First-principles data

Compound; Space group; Functional; Formation energy per atom [eV per atom]
HfGeO4; Cmmm; PBEsol; -2.56